Gd₂O₃ (space group P4̄m2, No. 115) | DFT (PBEsol) | cell volume V (Z = 1) 79.47 Å³
HfTa₂CN₂ (space group P3m1, No. 156) | DFT (PBEsol) | cell volume V 65.82 Å³ | number of formula units Z 1 | volume per atom 10.97 Å³
Hf₃N (space group R3̄c, No. 167) | DFT (PBEsol) | unit-cell volume (hexagonal axes) 406.1 Å³ | number of atoms in the cell 24 | volume per atom 16.92 Å³
RhMn (space group R-3m) | DFT (PBEsol) (remark: not the ground state; doubtful) | volume of the conventional unit cell (hexagonal axes, Z = 6) 144.4 Å³
SrHfO₃ (space group Cmcm, No. 63) | DFT (r2SCAN) | cell volume 543.6 Å³ | number of atoms in the cell 40
Li₂CaTiO₄ (space group I4̄2m, No. 121) | r²SCAN+SOC | volume of the conventional unit cell 177.6 Å³ | number of formula units Z 2 | volume per atom 11.10 Å³
B20 CoGe | revPBE | volume of the unit cell (Z = 4) 101.3 Å³ | volume per atom 12.67 Å³
ZnGa2SnO6 (space group R3) | MACE-MPA-0 (machine-learned potential) | volume of the conventional unit cell (hexagonal axes, Z = 3) 326.4 Å³
HgLiTe (space group Pnma, No. 62) | DFT (PBEsol) | conventional cell volume (12 atoms) 279.3 Å³
Mg₄IrCuGe₂ (space group P6̄m2, No. 187) | hybrid DFT (HSE06) | cell volume (8 atoms) 138.4 Å³ | volume per atom 17.30 Å³
antiperovskite Sc₃InC (space group Pm3̄m, No. 221) | DFT (PBEsol) | volume of the unit cell (Z = 1) 91.25 Å³ | volume per atom 18.25 Å³
YHf₄Ga₄As (space group Pmmn, No. 59) | DFT (r2SCAN) | unit-cell volume 393.8 Å³ | number of formula units Z 2
FeGa (space group Pnma, No. 62) | DFT (r2SCAN) | volume of the conventional unit cell (Z = 4) 104.2 Å³
SrBe3P3 (space group P42mc) | DFT (r2SCAN) | volume of the unit cell 230.4 Å³ | number of formula units Z 2 | volume per atom 16.46 Å³
Ta₃WSe₈ (space group Cm, No. 8) | r²SCAN+rVV10 | unit-cell volume 522.7 Å³ | number of atoms in the cell 24
Re₂Al₂GeSi (space group Amm2, No. 38) | DFT (r2SCAN) | unit-cell volume (12 atoms) 166.3 Å³